Within HSE06 hybrid DFT, Al on Mg's site in BaMgO2 (P4/nmm) is found to have a transition level above valence band (+1/0) of 4.17 eV and a transition level below conduction band (+1/0) of 0.02 eV. Cl on the S site in tetragonal LiAg2PS4 (I-42m) was studied in DD-RSH-CAM, where its transition level above valence band (+1/0) equals 1.56 eV, its transition level below conduction band (+1/0) equals 1.82 eV, its transition level above valence band (0/-1) equals 1.59 eV and its transition level below conduction band (0/-1) equals 1.79 eV. N on O's site in RbZn(HSeO3)2Cl (P2/c) (site 4g at 0.25 0.45 0.12) was studied in HSE06 hybrid DFT, where its transition level above valence band (+1/0) equals 0.80 eV, its transition level below conduction band (+1/0) equals 5.10 eV, its transition level above valence band (0/-1) equals 1.56 eV and its transition level below conduction band (0/-1) equals 4.34 eV. Interstitial Ba in trigonal Ba-Mg-Bi compound BaMg2Bi2 (P-3m1) was studied in r2SCAN+rVV10 with HSE06 band edges (remark: further charges may be stable), where its transition level above valence band (+2/+1) equals 1.10 eV, its transition level below conduction band (+2/+1) equals 0.02 eV, its transition level above valence band (+1/0) equals 1.12 eV and its transition level below conduction band (+1/0) equals 0.00 eV. A vacant N site in cubic calcium nitride fluoride (Fd-3m) was studied in DD-RSH-CAM, where its transition level above valence band (+3/+2) equals 0.58 eV and its transition level below conduction band (+3/+2) equals 3.28 eV. Within r2SCAN with HSE06 band edges, a H interstitial in monoclinic Y2O2(O2) (C2/m) (remark: further charges may be stable) is found to have a transition level above valence band (+1/-1) of 2.21 eV and a transition level below conduction band (+1/-1) of 3.53 eV. Within r2SCAN with HSE06 band edges, S on the F site in hexagonal lanthanum fluoride selenide (P63/mmc) is found to have a transition level above valence band (+3/+2) of 0.17 eV, a transition level below conduction band (+3/+2) of 2.46 eV, a transition level above valence band (+2/+1) of 0.34 eV, a transition level below conduction band (+2/+1) of 2.28 eV, a transition level above valence band (+1/-1) of 1.31 eV and a transition level below conduction band (+1/-1) of 1.31 eV. Within HSE06 hybrid DFT, La on the Sr site in hexagonal Sr4Nb2O9 (strontium niobium oxide) (P63/m) (site 2b at 0 0 0) is found to have a transition level above valence band (+1/0) of 4.55 eV and a transition level below conduction band (+1/0) of 0.86 eV. O on the F site in hexagonal yttrium fluoride (P63/m) was studied in DD-RSH-CAM (remark: further charges may be stable), where its transition level above valence band (0/-1) equals 7.34 eV and its transition level below conduction band (0/-1) equals 6.94 eV. Within r2SCAN with HSE06 band edges, interstitial Ta in ZrO2 (P42/nmc) (remark: further charges may be stable) is found to have a transition level above valence band (+5/+3) of 3.40 eV, a transition level below conduction band (+5/+3) of 2.31 eV, a transition level above valence band (+3/+1) of 3.61 eV and a transition level below conduction band (+3/+1) of 2.09 eV. A Hf–Hf defect pair (Hf_Ge–Hf_Ge) in hexagonal germanium dioxide was studied in r2SCAN meta-GGA, where its transition level above valence band (+1/0) equals 0.09 eV. Within HSE06 hybrid DFT, interstitial N in triclinic Ga27As26N (P1) is found to have a transition level above valence band (+1/0) of 0.22 eV, a transition level below conduction band (+1/0) of 0.85 eV, a transition level above valence band (0/-1) of 0.77 eV and a transition level below conduction band (0/-1) of 0.30 eV. Within r2SCAN with HSE06 band edges, interstitial O in high-barium disilicate is found to have a transition level above valence band (-1/-2) of 3.27 eV and a transition level below conduction band (-1/-2) of 3.30 eV. Within r2SCAN+rVV10 with HSE06 band edges, N on the S site in galena (lead sulfide) is found to have a transition level above valence band (0/-1) of 0.00 eV and a transition level below conduction band (0/-1) of 0.80 eV. Within r2SCAN with HSE06 band edges, interstitial O in h-yttrium indium oxide is found to have a transition level above valence band (-1/-2) of 2.19 eV and a transition level below conduction band (-1/-2) of 1.38 eV. Zn vacancy in CdZnTe2 (P3m1) was studied in r2SCAN+rVV10 with HSE06 band edges, where its transition level above valence band (0/-1) equals 0.17 eV, its transition level below conduction band (0/-1) equals 1.52 eV, its transition level above valence band (-1/-2) equals 0.30 eV and its transition level below conduction band (-1/-2) equals 1.39 eV.